formula & space group & method & result \\
\hline
GeSi$_3$O$_8$ & P3$_2$21 & r²SCAN & maximum Pockels coefficient r$_{max}$ 0.50 pm/V; maximum electro-optic figure of merit n³r 1.96 pm/V; maximum electro-optic figure of merit n³r/ε (ε along the field) 0.41 pm/V \\
Ti$_4$C$_3$Si & Pmm2 & GGA-PBEsol & wavenumber of the lowest-lying optical phonon at the Brillouin zone centre (negative if imaginary) 117.6 1/cm \\